{"formula": "ilmenite-type ZnTiO3", "sg": "R-3", "case": "+1.2% biaxial strain in the (0001) plane", "xc": "r²SCAN+D3(BJ)-ATM", "lowest optical phonon at the zone centre (negative if imaginary) [cm⁻¹]": 136.5, "mean electronic relative permittivity": 5.351, "long-wavelength refractive index (mean over directions)": 2.313, "birefringence (extraordinary less ordinary index)": -0.249}
{"formula": "GeO", "sg": "P63mc", "xc": "DFT (LDA)", "lowest optical phonon at the zone centre (negative if imaginary) [cm⁻¹]": 39.54}